r²SCAN gives Mg$_{4}$Pt$_{7}$Ge$_{6}$ (space group Im$\bar{3}$m, cubic) a ΔE$_{f}$ of -0.67 eV per atom.
HSE06 predicts that Na$_{2}$PdPtP$_{2}$S$_{8}$ (space group Fmmm, orthorhombic) has a ΔE$_{f}$ of -0.70 eV per atom.
r²SCAN predicts that RbPtPb (space group C2/m, monoclinic) has a ΔE$_{f}$ of -0.32 eV per atom.
r²SCAN gives BaNi$_{4}$Au$_{8}$ (space group I4/mmm, tetragonal) a ΔE$_{f}$ of -0.11 eV per atom.
r²SCAN predicts that Ac$_{5}$Sn$_{2}$O$_{12}$ (space group C2/m, monoclinic) has a ΔE$_{f}$ of -3.00 eV per atom.
r2SCAN+U predicts that BaFeMo$_{2}$O$_{8}$ (space group C2/m, monoclinic) has a ΔE$_{f}$ of -2.23 eV per atom.